DFT results

RbIF6 in R-3m; r2SCAN; lowest optical phonon frequency at Γ (imaginary shown as negative) -96.33 cm^-1; one-third of the trace of the high-frequency dielectric tensor 2.286; zero-frequency electronic refractive index (directional average) 1.512; Δn (ne − no) 0.031
YAuSe2 in R-3m; MACE-MPA-0 (machine-learned potential); lowest optical phonon frequency at Γ (imaginary shown as negative) 57.20 cm^-1